Calculated properties

## Sr2Co2O5 (Pbam, No. 55)
r²SCAN+U results
unit cell volume (Z = 2): 229.7 Å³

## AgGe2As3 (Cc, No. 9)
PET-OMat-S (machine-learned potential) results
conventional cell volume: 599.1 Å³
number of formula units Z: 4
volume per atom: 24.96 Å³

## CoB2 (P63/mmc, No. 194)
PBEsol results
cell volume (Z = 2): 45.44 Å³
volume per atom: 7.573 Å³

## FrAg4Br5 (Immm)
PBEsol results
conventional cell volume (Z = 2): 558.9 Å³

## 2H-AuAlO2 (P63/mmc)
r2SCAN results
cell volume: 89.28 Å³
number of formula units Z: 2

## Rb2ScAgCl6 (Fm-3m)
SCAN0 results
unit cell volume: 1101 Å³
number of formula units Z: 4
volume per atom: 27.52 Å³

## Al3S4 (P-43m, No. 215)
PBEsol results
conventional cell volume: 137.9 Å³
number of formula units Z: 1
volume per atom: 19.70 Å³

## Mn5W(PO4)6 (P1, No. 1)
r²SCAN+U results
cell volume V (36 atoms): 456.5 Å³
volume per atom: 12.68 Å³

## Ni5AsSe2 (Fmmm, No. 69)
rev-vdW-DF2 results
unit-cell volume (32 atoms): 466.4 Å³

## NaFe11O16 (Cm, No. 8)
r²SCAN+U results
volume of the unit cell (Z = 2): 614.3 Å³

## rock-salt PbSe (Fm-3m, No. 225)
PET-OMAD-S (machine-learned potential) results
unit cell volume (8 atoms): 227.5 Å³

## Ag2ZnZrTe4 (I-4, No. 82)
PBEsol results
unit cell volume: 496.4 Å³
number of atoms in the cell: 16

## TiNbMn4 (P63mc, No. 186)
LDA results
unit cell volume (12 atoms): 145.6 Å³
volume per atom: 12.13 Å³

## CsTl (I4/mmm)
PBE results
conventional cell volume (24 atoms): 1269 Å³
volume per atom: 52.88 Å³

## RbCeCoSe3 (Cmcm, No. 63)
r²SCAN+rVV10 results
cell volume V: 690.5 Å³
number of formula units Z: 4

## Pt4Cu3Al (C2/m, No. 12)
r2SCAN results
unit-cell volume: 217.4 Å³
number of atoms in the cell: 16

## Rb7Au5O2 (Immm, No. 71)
r2SCAN results
unit cell volume: 877.8 Å³
number of formula units Z: 2

## SnPb3Ge4Si4 (Cm, No. 8)
r2SCAN results
cell volume V (24 atoms): 640.5 Å³
volume per atom: 26.69 Å³

## MnFeSe2 (P-4m2, No. 115)
rVV10 results
conventional cell volume: 75.46 Å³
number of formula units Z: 1
volume per atom: 18.86 Å³

## TiNbSi4C6 (Pmm2)
MACE-MPA-0 (machine-learned potential) results
unit-cell volume (Z = 1): 138.4 Å³

## LaAuSe2 (Pnnm)
optB88-vdW results
unit cell volume (8 atoms): 227.9 Å³

## Sc6Al2O (Fm-3m, No. 225)
TM results
cell volume V: 683.0 Å³
number of formula units Z: 4

## CaFeCo8Si4 (I4/mcm, No. 140)
r2SCAN results
unit cell volume (56 atoms): 689.9 Å³

## Mo2In2C (P63/mmc, No. 194)
BEEF-vdW results
unit cell volume: 170.6 Å³
number of atoms in the cell: 10

## rock-salt AlAs
GFN1-xTB (tight binding) results
unit cell volume: 132.2 Å³
number of atoms in the cell: 8

## CdCN2 (R-3m)
r2SCAN results
unit cell volume (hexagonal axes): 159.7 Å³
number of atoms in the cell: 12

## NaErMg2 (Fm-3m, No. 225)
r2SCAN results
cell volume V: 431.4 Å³
number of formula units Z: 4
volume per atom: 26.96 Å³

## Pb2ZrNbO6 (R3m, No. 160)
SevenNet-0 (machine-learned potential) results
unit-cell volume (hexagonal axes): 437.7 Å³
number of atoms in the cell: 30
volume per atom: 14.59 Å³

## Cd2HgS2Te (P3m1)
r2SCAN results
cell volume: 172.5 Å³
number of formula units Z: 1
volume per atom: 28.75 Å³

## Ba8Ge2AsP (I4/mmm)
PBEsol results
cell volume V (24 atoms): 933.4 Å³
volume per atom: 38.89 Å³

## Cr5MnCo6 (Cmmm, No. 65)
r2SCAN results
conventional cell volume: 273.8 Å³
number of atoms in the cell: 24

## Fe3Mo2O9 (P21)
r²SCAN+U results
unit-cell volume (28 atoms): 339.6 Å³